{"compound": "AuYBaTeSe2", "space_group": "Cmcm, orthorhombic", "method": "HSE06 + SOC", "intrinsic Seebeck coefficient at 900 K with DOS scattering [uV/K]": 320}
{"compound": "InAlSe2", "space_group": "I4/mcm", "method": "HSE06 + SOC", "intrinsic Seebeck coefficient at 300 K with DOS scattering [uV/K]": -19, "intrinsic Seebeck coefficient at 600 K with DOS scattering [uV/K]": -55, "intrinsic Seebeck coefficient at 900 K with DOS scattering [uV/K]": -74}
{"compound": "Ag3SnP7", "space_group": "P21/m", "method": "r2SCAN + SOC", "remark": "The undoped crystal's own electrons and holes change the coefficient by 10 μV/K or more up to 10¹⁸ per cm³ at 600 K and up to 10¹⁹ at 900 K, and the second set's often at heavier doping and lower temperature too. Those values hang on the gap, and on giving electrons and holes the same relaxation time. r2SCAN usually makes a gap too narrow. HSE06 gives these bands a gap of 1.09 eV", "intrinsic Seebeck coefficient at 600 K with DOS scattering [uV/K]": -308, "intrinsic Seebeck coefficient at 900 K with DOS scattering [uV/K]": -188}
{"compound": "Co3InSnS2", "space_group": "R-3m", "method": "HSE06 + SOC", "intrinsic Seebeck coefficient at 600 K with DOS scattering [uV/K]": 461, "intrinsic Seebeck coefficient at 900 K with DOS scattering [uV/K]": 313}
{"compound": "AgYSrTe2S", "space_group": "Cmcm, orthorhombic", "method": "HSE06 + SOC", "intrinsic Seebeck coefficient at 900 K with DOS scattering [uV/K]": -259}
{"compound": "perovskite NiLiH3", "method": "HSE06 + SOC", "intrinsic Seebeck coefficient at 300 K with DOS scattering [uV/K]": -4, "intrinsic Seebeck coefficient at 600 K with DOS scattering [uV/K]": -5, "intrinsic Seebeck coefficient at 900 K with DOS scattering [uV/K]": -8}
{"compound": "In2Ag2SeS3", "space_group": "C2, monoclinic", "method": "r2SCAN + SOC", "remark": "The undoped crystal's own electrons and holes change the coefficient by 10 μV/K or more up to 10¹⁹ per cm³ at 900 K, and the second set's often at heavier doping and lower temperature too. Those values hang on the gap, and on giving electrons and holes the same relaxation time. r2SCAN usually makes a gap too narrow. HSE06 gives these bands a gap of 1.36 eV", "intrinsic Seebeck coefficient at 600 K with DOS scattering [uV/K]": -609, "intrinsic Seebeck coefficient at 900 K with DOS scattering [uV/K]": -394}